Calculated properties

Q: What does r2SCAN give for Sc₃NiCuSi in P2₁/m, #11?
A: The unit cell volume (12 atoms) is 211.1 Å³.

Task: estimate the r2SCAN result for Sc8Au6CdIn in C2/m.
Answer: unit cell volume 641.8 Å³ and number of formula units Z 2

Q: What does rev-vdW-DF2 give for germane (GeH₄) in C2/c, #15 (remark: doubtful: two programs disagree under rev-vdW-DF2)?
A: The cell volume V (20 atoms) is 271.2 Å³.

Q: What does r2SCAN give for CeSb in Fm-3m?
A: The conventional cell volume is 273.3 Å³, the number of formula units Z is 4 and the volume per atom is 34.16 Å³.

Q: What does mBEEF give for CsRbSr₂Cl₆ in Cmmm, #65?
A: The unit-cell volume is 713.5 Å³ and the number of formula units Z is 2.

Q: What does r2SCAN give for Zr₁₀CrW in P-1, #2?
A: The cell volume V is 258.6 Å³ and the number of atoms in the cell is 12.

Q: What does r2SCAN give for Sr7Pd4 in C2/m?
A: The cell volume V (44 atoms) is 1422 Å³.

Task: estimate the r2SCAN result for Hf15RuGe16 in Cm.
Answer: volume of the conventional unit cell 1155 Å³, number of formula units Z 2 and volume per atom 18.04 Å³

Task: estimate the r2SCAN+rVV10 result for TlLa₂I₂ in R-3m, #166.
Answer: unit cell volume (hexagonal axes) 583.0 Å³ and number of atoms in the cell 15

Task: estimate the LDA result for In3AlAs4 in Amm2.
Answer: cell volume V 418.1 Å³, number of formula units Z 2 and volume per atom 26.13 Å³

Q: What does PBE give for SrLuF₅ in C2/c, #15?
A: The volume of the unit cell (28 atoms) is 386.4 Å³.

Q: What does r2SCAN give for TiV₄WSi₂ in Pm, #6?
A: The cell volume is 108.2 Å³ and the number of formula units Z is 1.

Q: What does SevenNet-l3i5 (machine-learned potential) give for GdNbSe₄ in C2/c, #15?
A: The unit cell volume is 615.0 Å³ and the number of formula units Z is 4.

Task: estimate the SCAN result for Cs₂AlBr₅ in P4/mmm, #123.
Answer: volume of the unit cell (Z = 1) 306.0 Å³ and volume per atom 38.25 Å³

Task: estimate the r2SCANh result for Tb₃GaO₆ in Cmc2₁, #36.
Answer: cell volume (40 atoms) 534.4 Å³

Q: What does rVV10 give for ZrSnPtTe6 in Cm?
A: The conventional cell volume is 550.2 Å³, the number of atoms in the cell is 18 and the volume per atom is 30.57 Å³.

Q: What does r2SCAN give for WNi₃Cu₂ in P-3m1, #164?
A: The conventional cell volume is 69.90 Å³, the number of atoms in the cell is 6 and the volume per atom is 11.65 Å³.

Q: What does r2SCAN give for CeCo₂Ga₈ in Pbam, #55?
A: The cell volume is 702.2 Å³ and the number of atoms in the cell is 44.

Q: What does r2SCAN+D4 give for MgAl₂Se₄ in P-42m, #111?
A: The cell volume is 174.0 Å³ and the number of formula units Z is 1.

Task: estimate the LDA result for Ru₂Cl₃Br₃ in Pm, #6.
Answer: cell volume V 356.5 Å³, number of atoms in the cell 16 and volume per atom 22.28 Å³

Q: What does PET-OMAD-S (machine-learned potential) give for NbCu in P4/mmm, #123?
A: The volume of the conventional unit cell (2 atoms) is 29.02 Å³ and the volume per atom is 14.51 Å³.

Q: What does r2SCAN+rVV10 give for BaSnS₂ in Cc, #9?
A: The unit cell volume is 471.2 Å³ and the number of formula units Z is 4.

Task: estimate the r2SCAN+rVV10 result for Zr3Ge in Pm-3m.
Answer: unit cell volume (4 atoms) 80.62 Å³ and volume per atom 20.16 Å³

Task: estimate the SevenNet-0 (machine-learned potential) result for Y₄PdZn in P4/mmm, #123.
Answer: unit cell volume 156.5 Å³ and number of atoms in the cell 6